Calculated properties

compound & space group & theory & result \\
\hline
rhombohedral AlBaCuZn & R3m & r2SCAN+SOC & volume of the conventional unit cell (hexagonal axes) 288.0 Å³; number of atoms in the cell 12; volume per atom 24.00 Å³ \\
tetragonal AgH2Ti2 & I4/mmm & hybrid DFT (HSE06) & volume of the conventional unit cell 110.1 Å³; number of atoms in the cell 10 \\
zinc-blende SZn & F-43m & DFT (PBE) & volume of the conventional unit cell (Z = 4) 161.7 Å³ \\
orthorhombic SnTe & Pnma & DFT (LDA) & volume of the conventional unit cell (Z = 4) 240.3 Å³; volume per atom 30.04 Å³ \\
cubic H7Pd8 & Fm-3m & DFT (r2SCAN) & volume of the conventional unit cell (60 atoms) 543.6 Å³ \\
HfTi2Zn3 & P4/mmm & DFT (r2SCAN) & volume of the conventional unit cell 96.07 Å³; number of formula units Z 1 \\
orthorhombic antiperovskite Ba3OSi & - & DFT (PBE) & volume of the conventional unit cell 624.2 Å³; number of atoms in the cell 20 \\
Mo3Ni20B6 & C2/m & DFT (r2SCAN) & volume of the conventional unit cell 574.8 Å³; number of atoms in the cell 58; volume per atom 9.910 Å³ \\